Computed values

Compound & Space group & Method & Result \\
\hline
HfZrTiNi2Pd2As4 & Pm & r2SCAN meta-GGA & number of 4p electrons per arsenic atom in filled states 3.8; occupied As 4p band center relative to the Fermi level -4.31 eV \\
La$_{3}$Co$_{2}$Cu & P2$_{1}$/c & r2SCAN meta-GGA & number of 5d electrons per lanthanum atom in filled states 2.4; occupied La 5d band center relative to the Fermi level -1.92 eV; number of 4f electrons per lanthanum atom in filled states 0.2; occupied La 4f band center relative to the Fermi level -1.44 eV; number of 3d electrons per cobalt atom in filled states 7.9; occupied Co 3d band center relative to the Fermi level -1.58 eV \\
silver(I) disulfate & P$\bar{1}$ & r2SCAN meta-GGA & number of 4d electrons per silver atom in filled states 9.9; mean energy of the filled silver 4d states measured from the valence band edge -1.08 eV; number of 3p electrons per sulfur atom in filled states 1.1; mean energy of the filled sulfur 3p states measured from the valence band edge -7.04 eV; number of 2p electrons per oxygen atom in filled states 4.7; mean energy of the filled oxygen 2p states measured from the valence band edge -4.28 eV \\
YbPd2Sn & Fm-3m & r2SCAN meta-GGA & number of 5d electrons per ytterbium atom in filled states 2.0; occupied Yb 5d band center relative to the Fermi level -3.53 eV; number of 4f electrons per ytterbium atom in filled states 13.6; occupied Yb 4f band center relative to the Fermi level -0.82 eV; number of 4d electrons per palladium atom in filled states 9.3; occupied Pd 4d band center relative to the Fermi level -3.16 eV \\